First-principles data

At the linear response in r2SCAN level, Li6SrCa6 (Immm) shows an electron-phonon interaction constant λ of 0.18.